Computed values

HfZrPd4In2 (space group P-6m2) by r2SCAN → cell volume V (8 atoms) 147.6 Å³, volume per atom 18.45 Å³
TaNbCN (space group #160) by MACE-MPA-0 (machine-learned potential) → volume of the conventional unit cell (hexagonal axes, 12 atoms) 133.9 Å³
Ba-Cu-Zn-Ga compound BaCuZnGa (space group #160) by SevenNet-0 (machine-learned potential) → volume of the unit cell (hexagonal axes) 288.8 Å³, number of formula units Z 3
Al2S2IBr (space group Cm) by HSE06+D3 → cell volume 359.9 Å³, number of formula units Z 2
Ca-Ru-Al compound CaRu2Al3 (space group #123) by SevenNet-0 (machine-learned potential) → cell volume V 100.2 Å³, number of atoms in the cell 6, volume per atom 16.70 Å³
Ni-Fe-Cu compound Ni3Fe3Cu2 (space group #65) by EAM (force field) → conventional cell volume (16 atoms) 184.0 Å³
rubidium yttrium hydride (Rb2YH5) (space group #107) by HISS → unit cell volume 534.3 Å³, number of atoms in the cell 16
Zn16IrP7N24 (space group #6) by r²SCANh → cell volume (48 atoms) 509.3 Å³
Cd2ZnS2Te (space group I-4m2) by r²SCAN+rVV10 → unit-cell volume (12 atoms) 309.1 Å³
SnSi2O6 (space group #5) by vdW-DF → unit cell volume 255.8 Å³, number of formula units Z 2
lithium fluoride (LiF) (space group #225) by PET-OMat-S (machine-learned potential) → unit-cell volume (8 atoms) 66.96 Å³
NaAgCu2O4 (space group P-1) by r²SCAN+U → unit cell volume 91.60 Å³, number of formula units Z 1, volume per atom 11.45 Å³
B15PN16 (space group #36) by HSE06+D3 → volume of the unit cell (Z = 4) 1162 Å³
La-Ni-Ga compound La5Ni2Ga (space group #140) by r2SCAN → conventional cell volume (32 atoms) 859.2 Å³
niobium rhodium antimonide (NbRhSb) (space group #216) by r2SCAN → volume of the unit cell 236.4 Å³, number of formula units Z 4
4H-SiC (space group P63mc) by PET-OMat-S (machine-learned potential) → volume of the conventional unit cell 83.93 Å³, number of formula units Z 4
Au2CdSiS3Te (space group #8) by HSE06 → unit-cell volume 391.0 Å³, number of formula units Z 2, volume per atom 24.43 Å³
Bi2MnTe4 (space group R-3m) by rVV10 → volume of the conventional unit cell (hexagonal axes) 692.8 Å³, number of formula units Z 3, volume per atom 32.99 Å³
Lu2MnS4 (space group Fd-3m) by PET-OMat-S+D3(BJ) (machine-learned potential) → cell volume V (Z = 8) 1253 Å³, volume per atom 22.38 Å³
Hf-Nb-Pt compound Hf2Nb4Pt (space group #139) by r2SCAN → unit cell volume (14 atoms) 258.4 Å³, volume per atom 18.46 Å³
yttrium aluminum oxide (YAlO3) (space group #62) by LDA → volume of the unit cell (Z = 4) 196.8 Å³
gamma′-GaSe (space group #166) by PET-OMat-S+D3(BJ) (machine-learned potential) → cell volume (hexagonal axes, Z = 6) 295.3 Å³, volume per atom 24.61 Å³
Ag-Cu-Al compound AgCuAl (space group #107) by r2SCAN → unit cell volume 85.90 Å³, number of formula units Z 2
B1 TaC by vdW-DF-cx → unit-cell volume 88.44 Å³, number of formula units Z 4